First-principles data

With SevenNet-l3i5 (machine-learned potential), we obtain for triclinic Ca2Zr2PbGeO10 (space group P1) a cell volume of 226.6 Å³ and a number of atoms in the cell of 16.
With PET-OMAD-S (machine-learned potential), we obtain for monoclinic Hg3S2Se (space group Cm) a cell volume (Z = 4) of 634.7 Å³ and a volume per atom of 26.45 Å³.
Calculations on trigonal ordered MoSe1.5Te0.5 (space group P3m1) with MACE-MPA-0+D3(BJ) (machine-learned potential) yield a cell volume of 128.1 Å³ and a number of atoms in the cell of 6.
Calculations on orthorhombic CaMgNH (space group Imma) with DFT-PBE yield a cell volume of 218.9 Å³ and a number of atoms in the cell of 16.
With SevenNet-0 (machine-learned potential), we obtain for CdSnP2 (space group Amm2) a cell volume of 847.8 Å³ and a number of formula units Z of 8.
Calculations on orthorhombic ZrVCu (space group Imma) with PET-OMat-S (machine-learned potential) yield a cell volume of 192.2 Å³ and a number of formula units Z of 4.
Calculations on CsCl-type TlI (space group Pm-3m) with TPSS yield a cell volume of 75.70 Å³ and a number of atoms in the cell of 2.
Calculations on WSe3 (space group P6/mmm) with WC yield a cell volume of 385.0 Å³ and a number of atoms in the cell of 12.
With r2SCAN-L, we obtain for BaGeP (space group P-6m2) a cell volume of 81.49 Å³ and a number of atoms in the cell of 3.
Calculations on Ag4Cu4ZnCd3 (space group Pmm2) with PET-OMAD-S (machine-learned potential) yield a cell volume of 192.6 Å³, a number of formula units Z of 1 and a volume per atom of 16.05 Å³.
With DFT-r2SCAN, we obtain for tetragonal Sc2MnPtC (space group P4/mmm) a cell volume of 77.10 Å³, a number of formula units Z of 1 and a volume per atom of 15.42 Å³.
With WC, we obtain for tetragonal Sr2ZrPbO6 (space group P4/mmm) a cell volume of 147.7 Å³ and a number of atoms in the cell of 10.
Calculations on tetragonal SrZn12 (space group I4/mmm) with DFT-r2SCAN yield a cell volume of 412.6 Å³ and a number of formula units Z of 2.
Calculations on perovskite KZnF3 (space group Pm-3m) with DFT-PBEsol yield a cell volume of 66.55 Å³ and a number of atoms in the cell of 5.
Calculations on tetragonal CrWMo2O12 (space group P4) with MACE-MPA-0 (machine-learned potential) yield a cell volume of 224.9 Å³ and a number of formula units Z of 1.
Calculations on orthorhombic MnFePtPd (space group Imm2) with DFT-PBEsol yield a cell volume (8 atoms) of 108.4 Å³ and a volume per atom of 13.55 Å³.
Calculations on monoclinic Sc4Ni2GaGe4 (space group C2/m) with SevenNet-0 (machine-learned potential) yield a cell volume (22 atoms) of 373.2 Å³.
Calculations on tetragonal Cd2ZrScBi2 (space group P-4m2) with DFT-PBEsol yield a cell volume (6 atoms) of 147.7 Å³.
Calculations on tetragonal Ag2ZnSnS4 (space group P-42c) with DFT-PBEsol yield a cell volume (16 atoms) of 356.5 Å³.
With r2SCAN+U, we obtain for cubic double perovskite Sr2CrTaO6 a cell volume of 492.0 Å³ and a number of atoms in the cell of 40.
With r2SCAN+D3(BJ), we obtain for monoclinic C8H2Cl4O4 (space group C2/m) a cell volume (Z = 2) of 517.8 Å³.
With PET-MAD-S 1.6 (machine-learned potential), we obtain for chalcopyrite MgSiN2 a cell volume of 169.0 Å³, a number of atoms in the cell of 16 and a volume per atom of 10.56 Å³.
With DFT-r2SCAN, we obtain for tetragonal TiNi2ZnAl4 (space group I4/mmm) a cell volume of 216.3 Å³, a number of formula units Z of 2 and a volume per atom of 13.52 Å³.
With PET-MAD-S 1.6 (machine-learned potential), we obtain for tetragonal Pt5CuP (space group P4/mmm) a cell volume of 103.6 Å³, a number of formula units Z of 1 and a volume per atom of 14.80 Å³.